{"formula": "Ti2MnCaN4", "sg": "Cmcm, No. 63", "xc": "r²SCAN", "DOS at E_F [per eV per atom]": 0.35}
{"formula": "La2RhPt", "sg": "P21/m", "xc": "r²SCAN", "mean Bader basin volume V_Bader of La [Å³]": 21.9, "mean Bader basin volume V_Bader of Rh [Å³]": 25.8, "mean Bader basin volume V_Bader of Pt [Å³]": 28.3}
{"formula": "AgLiSe", "sg": "Pmn21, No. 31", "xc": "r²SCAN", "mean Bader charge on lithium atoms [e]": 0.88, "mean Bader charge on silver atoms [e]": 0.28, "mean Bader charge on selenium atoms [e]": -1.16}
{"formula": "RuFrS2", "sg": "Immm, No. 71", "xc": "r2SCAN+rVV10", "V/N [Å³/atom]": 29.2}
{"formula": "RhSbO4", "sg": "I41md, No. 109", "xc": "HSE06", "ε_∞": 5.40, "refractive index": 2.32, "linear birefringence": 0.220, "sub-bandgap reflectance": 0.159, "electronic polarizability α_e [Å³ per formula unit]": 9.52}
{"formula": "Sc0.25Dy0.75AlO3", "sg": "Pnma, No. 62", "case": "chemically disordered alloy", "xc": "HSE06", "remark": "4f levels left out", "theoretical bandgap energy [eV]": 6.56}
{"formula": "ZnCdTl2F6", "sg": "Fm-3m, No. 225", "xc": "PBEsol", "remark": "doubtful", "directionally averaged hole effective mass (harmonic mean) [m₀]": 1.447}
{"formula": "Ga2Ti7O6", "sg": "C2/m", "case": "Ga and Ti on each other's sites, charge: 0", "xc": "r²SCAN", "energy required to interchange two atoms on nearby lattice sites [eV]": 3.84}
{"formula": "barite-type SrSO4 (100)", "case": "O termination above Sr, from the bulk band edges", "xc": "r²SCAN", "surface ionization potential (IP) [eV]": 6.26}
{"formula": "InNbTi2", "sg": "P4/mmm, No. 123", "xc": "SOGGA11", "average DOS within approximately ±0.2 eV of the Fermi level [states/eV per atom]": 1.049, "mean Fermi speed [10⁵ m/s]": 3.079}
{"formula": "6H-SiC", "case": "+1% biaxial strain in the (11-20) plane", "xc": "PBEsol", "lowest q = 0 optical phonon frequency ν_opt (minus sign if imaginary) [cm^-1]": 138.2, "mean high-frequency relative permittivity": 7.231, "zero-frequency electronic refractive index (directional average)": 2.689, "expt.": "unstrained SiC (6H, P63mc): electronic permittivity 6.52, refractive index 2.77"}
{"formula": "NbS2", "sg": "R-3m, No. 166", "xc": "r²SCAN", "√⟨v_F²⟩ [10⁵ m/s]": 5.01, "plasma energy along the a direction [eV]": 5.31, "plasma frequency for light polarized along b [eV]": 5.31, "Drude plasma frequency for E ∥ c [eV]": 1.52, "average in-plane plasma frequency (r2SCAN) [eV]": 5.31}
{"formula": "CaNbGe", "sg": "P4/nmm", "xc": "r²SCAN", "imaginary part of the dielectric constant due to interband transitions at 0.5 eV": 14, "imaginary part of the dielectric constant due to interband transitions at 0.75 eV": 9.1, "imaginary part of the dielectric constant due to interband transitions at 1 eV": 3.2, "imaginary part of the dielectric constant due to interband transitions at 1.25 eV": 12, "imaginary part of the dielectric constant due to interband transitions at 1.5 eV": 15, "imaginary part of the dielectric constant due to interband transitions at 2 eV": 18}
{"formula": "chalcopyrite SnCdSb2", "case": "-2.4% biaxial strain in the (100) plane", "xc": "HSE06", "theoretical E_g^dir [eV]": 0.222, "E_strain [meV/atom]": 7.919, "avg. in-plane stress (+ = tension) [GPa]": -1.553}
{"formula": "Bi4O9B2", "sg": "P21/c, No. 14", "xc": "r2SCAN shifted to the HSE06 gap", "static refractive index n(0)": 2.20, "ε_∞": 4.84, "RI at 589 nm": 2.27, "long-wavelength birefringence": 0.035, "589 nm birefringence": 0.039, "ν_d": 24}
{"formula": "LaMg2AuGa", "sg": "I4mm", "xc": "r²SCAN", "intensity reflection coefficient at 450 nm [%]": 58, "intensity reflection coefficient at 550 nm [%]": 62, "intensity reflection coefficient at 633 nm [%]": 64, "intensity reflection coefficient at 650 nm [%]": 63}
{"formula": "BiPbBaOx glass (Bi:Pb:Ba = 43:37:20)", "xc": "r2SCAN+rVV10", "remark": "a learned potential made the glass; this method failed its lab check; its conductivities tend to be low", "Allen-Feldman thermal conductivity at 100 K [W/m·K]": 0.211, "Allen-Feldman thermal conductivity at 150 K [W/m·K]": 0.264, "Allen-Feldman thermal conductivity at 200 K [W/m·K]": 0.300, "Allen-Feldman thermal conductivity at 250 K [W/m·K]": 0.325, "Allen-Feldman thermal conductivity at 400 K [W/m·K]": 0.360, "Allen-Feldman thermal conductivity at 500 K [W/m·K]": 0.371}
{"formula": "chalcopyrite MgGeSb2", "xc": "r2SCAN+rVV10", "calculated density [g cm⁻³]": 4.55, "decomposition energy ΔE_d (compound minus competing phases) [meV/atom]": 94, "cohesive energy [eV per atom]": 2.98}
{"formula": "SrSiO3", "sg": "Pm-3m, No. 221", "case": "-2.4% uniaxial strain along [110]", "xc": "HSE06", "theoretical bandgap energy [eV]": 4.79}
{"formula": "I4/mmm In(110) on P-3m1 SrMg2Bi2(10-11)", "xc": "r2SCAN+rVV10", "shortest nearest-neighbor distance across the interface [Å]": 2.94, "interface dipole [eV]": 0.540}
{"formula": "Ca2RuN3", "sg": "Cmce", "xc": "r²SCAN", "DOS at E_F [per eV per atom]": 0.44}
{"formula": "CoP2O7", "sg": "P21/c, No. 14", "xc": "r2SCAN+U", "Co magnetic moment [Bohr magnetons]": 0.92}
{"formula": "RbGeBr3", "sg": "Pna21, No. 33", "case": "negative charge carriers (e⁻)", "xc": "r2SCAN+SOC", "peak thermoelectric power factor per relaxation time at 300 K [×10¹⁰ W/(m K² s)]": 17, "peak thermoelectric power factor per relaxation time at 600 K [×10¹⁰ W/(m K² s)]": 49, "peak thermoelectric power factor per relaxation time at 900 K [×10¹⁰ W/(m K² s)]": 80}
{"formula": "AuNa5O4", "sg": "C2/m, No. 12", "xc": "HSE06", "theoretical bandgap energy [eV]": 3.34}
{"formula": "MoMg3O6", "sg": "R3, No. 146", "xc": "r²SCAN", "E_form [eV per atom]": -2.64}
{"formula": "GeOSe", "sg": "I212121, No. 24", "xc": "r²SCAN", "valence-band separation E_v1 − E_v2 [eV]": 1.47}
{"formula": "YLaTe2", "sg": "R3m, No. 160", "xc": "r2SCAN+rVV10", "real permittivity ε′ at 633 nm": 0.58, "imaginary part of the dielectric function at 633 nm": 3.9}
{"formula": "Rh3Fe2", "sg": "P-3m1, No. 164", "xc": "r²SCAN", "nearest-neighbour Fe–Rh distance [Å]": 2.54}
{"formula": "Co5MnGe3 (11-22)", "sg": "P63/mcm, No. 193", "xc": "r²SCAN", "work function Φ [eV]": 4.54}
{"formula": "PtNiLa2O6", "sg": "C2/m, No. 12", "xc": "r2SCAN+U", "conduction-band effective mass [m₀]": 1.80}
{"formula": "Sn4PdAs2", "sg": "C2/m, No. 12", "xc": "r2SCAN+rVV10", "ħω_p (intraband, unscreened) [eV]": 4.51, "lowest unscreened intraband plasma energy over electric-field directions [eV]": 1.83, "lowest plasmon energy ħω_pl [eV]": 15.05, "absorptance averaged over the solar spectrum in the opaque limit [%]": 43, "visible transmittance T_vis at a film thickness of 10 nm [%]": 21, "hyperbolic bandwidth [eV]": 0.82}
{"formula": "AgLaSrS3", "sg": "Cmcm, No. 63", "xc": "r2SCAN+rVV10", "conduction-band effective mass [m₀]": 0.98}